Computed values

According to r2SCAN+rVV10, silver aluminum selenide in No. 115 (at 300 kelvin) has a 50% quantile of the κL-weighted phonon frequency distribution for a 100 nm grain size of 75 1/cm and a 90% quantile of the κL-weighted phonon frequency distribution for a 100 nm grain size of 186 1/cm.

According to r2SCAN, intermetallic MgIr3Ga2 in No. 123 has a mean atomic volume of 14.1 A^3/atom.

At the r2SCAN+rVV10 level, Sr5Ge2Te2 in No. 64 shows a calculated minimum direct band gap with spin-orbit coupling of 1.09 eV.

At the r2SCAN+rVV10 level, K2CeMgS4 in P2/m shows an effective electron mass in the b direction of 12 m_e.

At the r2SCAN level, intermetallic Ir2HfGa in No. 139 shows a volume-normalised absorption cross-section of a small spherical particle in water over 400–700 nm of 12 μm²/μm³ and a volume-normalised absorption cross-section of a small spherical particle in water over 700–1350 nm of 1.9 μm²/μm³.

At the r2SCAN level, intermetallic Y4ZnIn in No. 123 shows an average Bader volume of Y of 23.2 Å³, an average Bader volume of Zn of 31.2 Å³ and an average Bader volume of In of 37.4 Å³.

According to r2SCAN+rVV10, C12H10Br2Se2 in No. 4 has a splitting of the top two valence bands of 0.00 eV.

According to r2SCAN+rVV10, Li2TlSbCl6 in No. 148 has a me* of 1.00 m_e.